r²SCAN predicts that SrNi2In9 (space group P6/mmm) has an E_above_hull of 46 meV/atom, an atomization energy per atom of 2.95 eV atom⁻¹, a density of states at the Fermi energy of 0.41 per eV per atom, a γ_bare of 11.4 mJ/(mol K²) and a theoretical density of 7.24 g/cc.
r²SCAN+rVV10 gives monoclinic Ba₂LaTe₃ (space group C2/m, no. 12) an E_above_hull of 32 meV/atom, an atomization energy per atom of 4.69 eV atom⁻¹, a density of states at the Fermi energy of 0.39 per eV per atom, a γ_bare of 5.58 mJ/(mol K²), a theoretical density of 5.61 g/cc and a ΔE_f with SOC of -1.985 eV atom⁻¹.
r²SCAN predicts that orthorhombic FeCo₂Pt₆ (space group Fmmm, no. 69) has an E_above_hull of 0.0 meV/atom, an atomization energy per atom of 5.58 eV atom⁻¹, a density of states at the Fermi energy of 0.45 per eV per atom, a γ_bare of 9.54 mJ/(mol K²), a theoretical density of 17.5 g/cc and a ΔE_f with SOC of -0.206 eV atom⁻¹.
r²SCAN gives monoclinic Mg₆AgGa₂ (space group C2/m, no. 12) an E_above_hull of 79 meV/atom, an atomization energy per atom of 2.17 eV atom⁻¹, a density of states at the Fermi energy of 0.31 per eV per atom, a γ_bare of 6.66 mJ/(mol K²) and a theoretical density of 3.71 g/cc.
r²SCAN gives tetragonal Zr₃Ni (space group P4/mmm, no. 123) an E_above_hull of 60 meV/atom, an atomization energy per atom of 5.60 eV atom⁻¹, a density of states at the Fermi energy of 0.81 per eV per atom, a γ_bare of 7.60 mJ/(mol K²) and a theoretical density of 7.05 g/cc.
r²SCAN predicts that Sr4InSn3 (space group Pmm2) has an E_above_hull of 0.0 meV/atom, an atomization energy per atom of 3.18 eV atom⁻¹, a density of states at the Fermi energy of 0.26 per eV per atom, a γ_bare of 4.80 mJ/(mol K²), a theoretical density of 4.83 g/cc and a ΔE_f with SOC of -0.764 eV atom⁻¹.
r²SCAN predicts that Sc2Mg3Ag (space group Pmm2) has an E_above_hull of 71 meV/atom, an atomization energy per atom of 2.72 eV atom⁻¹, a density of states at the Fermi energy of 0.83 per eV per atom, a γ_bare of 11.76 mJ/(mol K²) and a theoretical density of 3.41 g/cc.
r²SCAN+rVV10 predicts that tetragonal V₂Se (space group P4/nmm, no. 129) has an E_above_hull of 172 meV/atom, an atomization energy per atom of 4.73 eV atom⁻¹, a density of states at the Fermi energy of 0.51 per eV per atom, a γ_bare of 3.57 mJ/(mol K²) and a theoretical density of 6.30 g/cc.
r²SCAN+rVV10 predicts that hexagonal CsThSe₂ (space group P6₃/mmc, no. 194) has an E_above_hull of 31 meV/atom, an atomization energy per atom of 4.91 eV atom⁻¹, a density of states at the Fermi energy of 0.68 per eV per atom, a γ_bare of 6.44 mJ/(mol K²), a theoretical density of 6.56 g/cc and a ΔE_f with SOC of -1.777 eV atom⁻¹.
r²SCAN predicts that orthorhombic La₄CoNi₃ (space group Pmm2, no. 25) has an E_above_hull of 53 meV/atom, an atomization energy per atom of 4.46 eV atom⁻¹, a density of states at the Fermi energy of 0.75 per eV per atom, a γ_bare of 14.24 mJ/(mol K²) and a theoretical density of 7.24 g/cc.
r²SCAN gives monoclinic Sr₂AgIn₆ (space group C2/m, no. 12) an E_above_hull of 65 meV/atom, an atomization energy per atom of 2.70 eV atom⁻¹, a density of states at the Fermi energy of 0.34 per eV per atom, a γ_bare of 7.11 mJ/(mol K²) and a theoretical density of 6.53 g/cc.
r²SCAN predicts that orthorhombic ScPtSi₂ (space group Pnma, no. 62) has an E_above_hull of 50 meV/atom, an atomization energy per atom of 5.66 eV atom⁻¹, a density of states at the Fermi energy of 0.37 per eV per atom, a γ_bare of 3.52 mJ/(mol K²), a theoretical density of 7.25 g/cc and a ΔE_f with SOC of -0.901 eV atom⁻¹.
r²SCAN predicts that hexagonal Sm₂Zn₁₇ (space group P6₃/mmc, no. 194) has an E_above_hull of 0.0 meV/atom, a density of states at the Fermi energy of 0.23 per eV per atom, a γ_bare of 10.3 mJ/(mol K²) and a theoretical density of 7.88 g/cc.
r²SCAN gives Ti2NiZn2 (space group P4/nmm) an E_above_hull of 74 meV/atom, an atomization energy per atom of 3.66 eV atom⁻¹, a density of states at the Fermi energy of 0.54 per eV per atom, a γ_bare of 6.40 mJ/(mol K²) and a theoretical density of 6.67 g/cc.
r²SCAN+rVV10 gives monoclinic U₂VSe₆ (space group C2/m, no. 12) an E_above_hull of 91 meV/atom, an atomization energy per atom of 4.91 eV atom⁻¹, a density of states at the Fermi energy of 0.18 per eV per atom, a γ_bare of 3.96 mJ/(mol K²), a theoretical density of 6.66 g/cc and a ΔE_f with SOC of -1.243 eV atom⁻¹.
r²SCAN gives orthorhombic Y₃Rh₂Ge₂ (space group Pbcm, no. 57) an E_above_hull of 7 meV/atom, an atomization energy per atom of 5.43 eV atom⁻¹, a density of states at the Fermi energy of 0.58 per eV per atom, a γ_bare of 9.59 mJ/(mol K²) and a theoretical density of 7.13 g/cc.
r²SCAN predicts that monoclinic MgSc₅N₆ (space group C2/m, no. 12) has an E_above_hull of 83 meV/atom, an atomization energy per atom of 6.08 eV atom⁻¹, a density of states at the Fermi energy of 0.26 per eV per atom, a γ_bare of 7.4 mJ/(mol K²) and a theoretical density of 4.09 g/cc.
r²SCAN gives orthorhombic Y₂ScAl (space group Imm2, no. 44) an E_above_hull of 41 meV/atom, an atomization energy per atom of 4.19 eV atom⁻¹, a density of states at the Fermi energy of 0.94 per eV per atom, a γ_bare of 8.84 mJ/(mol K²) and a theoretical density of 3.94 g/cc.
r²SCAN+rVV10 gives tetragonal Cu₃AsTe₄ (space group I4̄2m, no. 121) an E_above_hull of 13 meV/atom, an atomization energy per atom of 3.22 eV atom⁻¹, a density of states at the Fermi energy of 0.28 per eV per atom, a γ_bare of 5.28 mJ/(mol K²), a theoretical density of 6.18 g/cc and a ΔE_f with SOC of -0.038 eV atom⁻¹.
r²SCAN+rVV10 gives tetragonal LaSnBi₂ (space group P4/mmm, no. 123) an E_above_hull of 59 meV/atom, an atomization energy per atom of 3.80 eV atom⁻¹, a density of states at the Fermi energy of 0.58 per eV per atom, a γ_bare of 5.52 mJ/(mol K²), a theoretical density of 9.44 g/cc and a ΔE_f with SOC of -0.606 eV atom⁻¹.
r²SCAN gives Ca5Pt2In (space group I4/mcm) an E_above_hull of 0.0 meV/atom, an atomization energy per atom of 3.81 eV atom⁻¹, a density of states at the Fermi energy of 0.29 per eV per atom, a γ_bare of 5.36 mJ/(mol K²), a theoretical density of 5.28 g/cc and a ΔE_f with SOC of -0.764 eV atom⁻¹.
r²SCAN+rVV10 predicts that monoclinic NiPtSe₄ (space group P2/m, no. 10) has an E_above_hull of 19 meV/atom, an atomization energy per atom of 4.02 eV atom⁻¹, a density of states at the Fermi energy of 0.32 per eV per atom, a γ_bare of 4.50 mJ/(mol K²), a theoretical density of 8.10 g/cc and a ΔE_f with SOC of -0.371 eV atom⁻¹.
r²SCAN predicts that Fe3Pt5 (space group Ibam) has an E_above_hull of 14 meV/atom, an atomization energy per atom of 5.60 eV atom⁻¹, a density of states at the Fermi energy of 0.52 per eV per atom, a γ_bare of 9.92 mJ/(mol K²), a theoretical density of 16.48 g/cc and a ΔE_f with SOC of -0.288 eV atom⁻¹.
r²SCAN predicts that monoclinic Pd₂SnGe (space group P2₁/m, no. 11) has an E_above_hull of 16 meV/atom, an atomization energy per atom of 4.28 eV atom⁻¹, a density of states at the Fermi energy of 0.30 per eV per atom, a γ_bare of 2.80 mJ/(mol K²), a theoretical density of 9.37 g/cc and a ΔE_f with SOC of -0.440 eV atom⁻¹.
r²SCAN gives tetragonal MnRuSn₄ (space group I4/mcm, no. 140) an E_above_hull of 0.0 meV/atom, an atomization energy per atom of 3.90 eV atom⁻¹, a density of states at the Fermi energy of 0.11 per eV per atom, a γ_bare of 1.56 mJ/(mol K²), a theoretical density of 8.41 g/cc and a ΔE_f with SOC of -0.134 eV atom⁻¹.
r²SCAN gives monoclinic Na₃MnSc₂S₆ (space group C2/m, no. 12) an E_above_hull of 31 meV/atom, an atomization energy per atom of 4.38 eV atom⁻¹, a density of states at the Fermi energy of 0.04 per eV per atom, a γ_bare of 1.1 mJ/(mol K²) and a theoretical density of 2.87 g/cc.
r²SCAN gives tetragonal TiNbSi₂Sb₂ (space group P4mm, no. 99) an E_above_hull of 24 meV/atom, an atomization energy per atom of 4.73 eV atom⁻¹, a density of states at the Fermi energy of 0.31 per eV per atom, a γ_bare of 4.32 mJ/(mol K²), a theoretical density of 6.74 g/cc and a ΔE_f with SOC of -0.476 eV atom⁻¹.
r²SCAN predicts that trigonal HfTi₃C₂Se₂ (space group P3m1, no. 156) has an E_above_hull of 11 meV/atom, an atomization energy per atom of 6.32 eV atom⁻¹, a density of states at the Fermi energy of 0.23 per eV per atom, a γ_bare of 4.24 mJ/(mol K²), a theoretical density of 7.44 g/cc and a ΔE_f with SOC of -1.230 eV atom⁻¹.
r²SCAN+rVV10 predicts that orthorhombic La₄GaBiO (space group Cmcm, no. 63) has an E_above_hull of 71 meV/atom, an atomization energy per atom of 5.06 eV atom⁻¹, a density of states at the Fermi energy of 0.65 per eV per atom, a γ_bare of 10.78 mJ/(mol K²), a theoretical density of 7.00 g/cc and a ΔE_f with SOC of -1.430 eV atom⁻¹.
r²SCAN+rVV10 predicts that orthorhombic CaTiBi₃ (space group Pbcm, no. 57) has an E_above_hull of 40 meV/atom, an atomization energy per atom of 3.43 eV atom⁻¹, a density of states at the Fermi energy of 0.46 per eV per atom, a γ_bare of 5.45 mJ/(mol K²), a theoretical density of 8.45 g/cc and a ΔE_f with SOC of -0.463 eV atom⁻¹.
r²SCAN gives Ta6VMo (space group I4/mmm) an E_above_hull of 36 meV/atom, an atomization energy per atom of 7.31 eV atom⁻¹, a density of states at the Fermi energy of 0.93 per eV per atom, a γ_bare of 17.60 mJ/(mol K²), a theoretical density of 14.82 g/cc and a ΔE_f with SOC of -0.060 eV atom⁻¹.
r²SCAN gives cubic Ba₂LuRhO₆ (space group Fm3̄m, no. 225) an E_above_hull of 0.0 meV/atom, an atomization energy per atom of 5.66 eV atom⁻¹, a density of states at the Fermi energy of 0.34 per eV per atom, a γ_bare of 8.1 mJ/(mol K²) and a theoretical density of 7.64 g/cc.